Computed values

Calculations on Fe2CoB2 (P4/mbm) with r2SCAN meta-GGA (remark: doubtful) yield a volume of the unit cell of 86.69 Å³ and a number of atoms in the cell of 10.

With r2SCAN+rVV10, we obtain for CsScPt4P2 (P4/mmm) a volume of the unit cell (8 atoms) of 174.0 Å³.

With r2SCAN meta-GGA, we obtain for SrGeO3 (Pm-3m) a volume of the unit cell of 55.00 Å³ and a number of formula units Z of 1.

With PET-OMat-S (machine-learned potential), we obtain for CaVAsO6 (Cm) a volume of the unit cell of 276.7 Å³ and a number of atoms in the cell of 18.

Calculations on Pb2MgMoO6 (C2/m) with MACE-MPA-0 (machine-learned potential) yield a volume of the unit cell of 262.0 Å³, a number of formula units Z of 2 and a volume per atom of 13.10 Å³.

With DFT (PBE), we obtain for RbNbN2 (R-3m) a volume of the unit cell (hexagonal axes, 12 atoms) of 177.4 Å³.

With r2SCAN meta-GGA, we obtain for ThIrGe2Si (Imm2) a volume of the unit cell of 189.7 Å³ and a number of atoms in the cell of 10.

With MACE-MPA-0 (machine-learned potential), we obtain for TaNbAsP (Imm2) a volume of the unit cell of 132.2 Å³ and a number of formula units Z of 2.

Calculations on Nb11Fe (Immm) with HSE06 hybrid DFT yield a volume of the unit cell of 412.3 Å³, a number of atoms in the cell of 24 and a volume per atom of 17.18 Å³.

Calculations on BaRh2GaAs (I4mm) with HSE06 hybrid DFT yield a volume of the unit cell of 211.2 Å³ and a number of formula units Z of 2.

With DFT (PBEsol), we obtain for Rh6PdCu (C2/m) a volume of the unit cell of 643.6 Å³, a number of atoms in the cell of 48 and a volume per atom of 13.41 Å³.

Calculations on MgCdSi2P4 (I-4) with PET-OMat-S (machine-learned potential) yield a volume of the unit cell of 342.7 Å³ and a number of formula units Z of 2.

Calculations on Na3PmCl6 (R3) with r2SCAN+rVV10 yield a volume of the unit cell (hexagonal axes) of 783.3 Å³ and a number of atoms in the cell of 30.

Calculations on Rh2O3(II)-type In2O3 with r2SCAN meta-GGA yield a volume of the unit cell of 248.3 Å³ and a number of formula units Z of 4.

With r2SCAN meta-GGA, we obtain for Mg2PdH4 (I4/mmm) a volume of the unit cell (14 atoms) of 126.6 Å³.

With r2SCAN meta-GGA, we obtain for Y3AsTe2 (I4/mmm) a volume of the unit cell (Z = 2) of 334.6 Å³.